Simulation summary

Sr2MgWO6 in P4/mbm, no. 127 by GGA-PBEsol -> volume of the conventional unit cell 251.1 Å³, number of formula units Z 2